DFT results

Crystal & Symmetry & Case & Functional & Result \\
\hline
Pd$_8$AgBi$_2$ & Immm, no. 71 & - & DFT-r2SCAN & ε$_2$ at 3 eV excluding the intraband (Drude) term 9.7; ε$_2$ at 5 eV excluding the intraband (Drude) term 6.2 \\
Pb2MgUO6 & P21/c & - & DFT-r2SCAN & avg. Bader charge (Pb) 1.40 e; avg. Bader charge (Mg) 1.77 e; avg. Bader charge (U) 2.92 e; avg. Bader charge (O) -1.25 e \\
Co$_2$AlGe$_2$ & P$\bar{3}$m1, no. 164 & +2% (0001) biaxial strain & vdW-DF2 & volume 15 Å^3/atom \\
Pa$_2$H$_2$Te$_3$ & Immm, no. 71 & - & DFT-r2SCAN & N(E$_F$) with SOC 0.24 per eV per atom \\
Cd$_2$OS & Cmc2$_1$, no. 36 & - & r²SCAN with spin–orbit coupling & SOC-induced valence-band spin splitting 17 meV; magnitude of the conduction-band spin splitting 0.00 meV \\
LaHfZn$_{17}$ & R3m, no. 160 & - & DFT-r2SCAN & unscreened Drude plasma energy 3.93 eV; minimum unscreened ħω_p over polarizations 3.83 eV; energy of the lowest-lying plasmon 12.86 eV; plasmonic quality factor −ε$_1$/ε$_2$ at 633 nm 0.01; solar absorptance α$_s$ (opaque) 36 %; luminous transmittance T$_{lum}$ for a 10 nm thin film 13 % \\
Li$_3$Ca$_2$YbPb$_3$ & P$\bar{6}$m2, no. 187 & - & DFT-r2SCAN & 5d-projected electron count per Yb site in the occupied bands 1.8; occupied Yb 5d band center relative to the Fermi level -2.70 eV; 4f-projected electron count per Yb site in the occupied bands 13.7; occupied Yb 4f band center relative to the Fermi level -0.61 eV; 6s-projected electron count per Pb site in the occupied bands 1.6; occupied Pb 6s band center relative to the Fermi level -8.15 eV \\
C$_4$H$_7$LiO$_6$ & P2$_1$/c, no. 14 & - & r²SCAN+rVV10 shifted to the HSE06 gap & refractive index for 589 nm light polarised parallel to the b-axis 1.45; refractive index at 589 nm nearly normal to the bc plane 1.62; refractive index (589 nm, 4° from c) 1.88 \\